Within r2SCAN meta-GGA, ScCoPdAl (F-43m) is found to have an E_form of -0.70 eV/atom.
Within r2SCAN meta-GGA, AgAuZn (Cm) is found to have a 450 nm reflectance of 64 %, a 550 nm reflectance of 74 %, a 633 nm reflectance of 85 % and a 650 nm reflectance of 87 %.
Within r²SCAN+rVV10, Ba2Pd4Bi3Sb (P-4m2) is found to have a theoretical band gap with SOC of 0.00 eV.
MoCl3 (Pm-3m) was studied in PBEsol+SOC (remark: doubtful: a missing or small moment may come from starting with too little spin, or none), where its theoretical Eg equals 0.00 eV.
ScPdB (P-62m) was studied in the RPA on formation and cohesion (on r²SCAN's orbitals), where its RPA cohesive energy equals 5.03 eV/atom and its RPA formation energy equals -0.67 eV/atom.
Within r2SCAN meta-GGA, ZrFeIrAl (F-43m) (at 600 K) is found to have a frequency at which the normalised accumulated lattice thermal conductivity for 100 nm crystallites reaches 50% of 97 1/cm and a frequency at which the normalised accumulated lattice thermal conductivity for 100 nm crystallites reaches 90% of 249 1/cm.
Within r2SCAN meta-GGA, Co12P7 (P-6) is found to have a Bader partial charge averaged over Co sites of 0.25 e and a Bader partial charge averaged over P sites of -0.42 e.
cubic BaZrO3 (100)/tetragonal TeO2 (101) was studied in r²SCAN+rVV10, where its ideal work of separation (W_sep) equals 1.22 J/m2, its minimum interfacial distance equals 2.03 Å and its interfacial dipole shift equals -0.48 eV.
Within r2SCAN meta-GGA, PtCuZnAl (F-43m) (remark: metallic, and in good metals electrons carry most of the heat) is found to have a B/G ratio of 4.64, a longitudinal elastic wave velocity (vl) of 4.50 km/s, a transverse sound velocity of 1.84 km/s, a Debye sound velocity vD of 2.08 km/s, a T_Debye of 260 K and a minimum lattice thermal conductivity of 0.80 W/m·K.
Within r²SCAN+U, MgInMoF6 (P-31c) is found to have a fluorine electric field gradient (Vzz) of 6.55 ×10²¹ V/m² and a fluorine electric field gradient (EFG) asymmetry parameter of 0.71.
Ti2Ta2Co (I4/mmm) was studied in r²SCAN with spin–orbit coupling, where its local orbital moment on Co for spin quantisation along the c axis equals 0.054 μB, its Ta orbital magnetic moment (spin quantization axis along a) equals 0.003 μB and its Co orbital magnetic moment (spin quantization axis along a) equals 0.055 μB.
Within r2SCAN meta-GGA, Mo3Mn3Ir3Si2Ge (Imm2) (remark: doubtful) is found to have a theoretical density of 11.77 g/cm3, an average nearest-neighbor distance of 2.585 Å, a lattice parameter a of 4.254 Å, a lattice constant b of 12.76 Å, a unit-cell parameter c of 6.022 Å and a mean nearest-neighbour (NN) distance of silicon for a coordination number of 8 of 2.594 Å.
BaPd2S3 (P41212) was studied in r2SCAN meta-GGA, where its hydrostatic pressure coefficient of the energy gap equals 36.2 meV/GPa, its theoretical hydrostatic deformation potential of the gap (dE_g/dlnV) equals -2.07 eV and its bulk modulus B equals 57.2 GPa.
Within r²SCAN+rVV10, the ZnSe2O5(001) surface (Pbcn) is found to have a surface energy per unit area of 0.42 J/m2.
A defect pair of substitutional Si on the Zr site and a native O interstitial in m-ZrO2 was studied in HSE06 hybrid DFT, where its charge-state transition level (+1/0) referenced to the VBM equals 1.30 eV, its charge-state transition level (+1/0) under the CBM equals 3.90 eV, its charge-state transition level (0/-2) referenced to the VBM equals 2.40 eV and its charge-state transition level (0/-2) under the CBM equals 2.81 eV.
ZrCuSn (P-6m2) was studied in SCAN, where its density of states within about 0.4 eV of the Fermi energy equals 0.409 states/eV per atom.